Task: estimate the r2SCAN+rVV10 result for Cu2ZnSnTe3Se (Cm, No. 8).
Answer: vibrational free energy (50 K) 23 meV/atom, vibrational free energy (100 K) 16 meV/atom, vibrational free energy (200 K) -9 meV/atom, vibrational free energy (298 K) -46 meV/atom, vibrational free energy (600 K) -204 meV/atom and vibrational free energy (1000 K) -473 meV/atom

Q: What does r2SCAN+U give for Y2NiCoO6 (yttrium nickel cobalt oxide) (P21/c, No. 14)?
A: The vibrational free energy (50 K) is 65 meV/atom, the vibrational free energy (100 K) is 64 meV/atom, the vibrational free energy (200 K) is 57 meV/atom, the vibrational free energy (298 K) is 42 meV/atom, the vibrational free energy (600 K) is -41 meV/atom and the vibrational free energy (1000 K) is -205 meV/atom.

Task: estimate the r²SCAN result for RbCr3S5 (rubidium chromium sulfide) (C2/m, No. 12).
Answer: vibrational free energy (50 K) 43 meV/atom, vibrational free energy (100 K) 40 meV/atom, vibrational free energy (200 K) 27 meV/atom, vibrational free energy (298 K) 4 meV/atom, vibrational free energy (600 K) -107 meV/atom and vibrational free energy (1000 K) -312 meV/atom

Q: What does r²SCAN give for Rb3GaO3 (C2/m)?
A: The vibrational free energy (50 K) is 40 meV/atom, the vibrational free energy (100 K) is 35 meV/atom, the vibrational free energy (200 K) is 15 meV/atom, the vibrational free energy (298 K) is -15 meV/atom, the vibrational free energy (600 K) is -147 meV/atom and the vibrational free energy (1000 K) is -380 meV/atom.

Q: What does r2SCAN+U give for TiVO4 (titanium vanadium oxide) (C2/m, No. 12)?
A: The vibrational free energy (50 K) is 75 meV/atom, the vibrational free energy (100 K) is 74 meV/atom, the vibrational free energy (200 K) is 67 meV/atom, the vibrational free energy (298 K) is 54 meV/atom, the vibrational free energy (600 K) is -21 meV/atom and the vibrational free energy (1000 K) is -175 meV/atom.

Task: estimate the r²SCAN result for orthorhombic samarium aluminate.
Answer: vibrational free energy (50 K) 73 meV/atom, vibrational free energy (100 K) 72 meV/atom, vibrational free energy (200 K) 64 meV/atom, vibrational free energy (298 K) 50 meV/atom, vibrational free energy (600 K) -28 meV/atom and vibrational free energy (1000 K) -185 meV/atom

Q: What does r²SCAN give for Sr2Al(CO3)F5 (P21/c, No. 14)?
A: The vibrational free energy (50 K) is 75 meV/atom, the vibrational free energy (100 K) is 73 meV/atom, the vibrational free energy (200 K) is 63 meV/atom, the vibrational free energy (298 K) is 45 meV/atom, the vibrational free energy (600 K) is -45 meV/atom and the vibrational free energy (1000 K) is -217 meV/atom.

Task: estimate the r2SCAN+rVV10 result for RhSb3S8 (R-3m, No. 166).
Answer: vibrational free energy (50 K) 36 meV/atom, vibrational free energy (100 K) 33 meV/atom, vibrational free energy (200 K) 16 meV/atom, vibrational free energy (298 K) -10 meV/atom, vibrational free energy (600 K) -135 meV/atom and vibrational free energy (1000 K) -358 meV/atom